First-principles data

DFT (r2SCAN) predicts that Ag4B4TeSSe6 (P1) has a ΔHf of -0.12 eV/atom.

DFT (PBEsol) gives V5S6 (P-31c) a ΔHf of -1.07 eV/atom.

r2SCAN+rVV10 gives Fr2SnAs2S6 (#164) a ΔHf of -0.75 eV/atom.

PET-OMat-S (machine-learned potential) gives Nb4TaTi3Si4 (C2/m) a ΔHf of -0.59 eV/atom.

DFT (r2SCAN) predicts that TlPF6 (R-3) has a ΔHf of -2.71 eV/atom.

DFT (r2SCAN) predicts that Mg4TiPd5 (#123) has a ΔHf of -0.68 eV/atom.

r2SCAN+rVV10 gives KCaNdCl6 (#163) a ΔHf of -2.63 eV/atom.

DFT (r2SCAN) predicts that V3Mo3Si2 (#155) has a ΔHf of -0.52 eV/atom.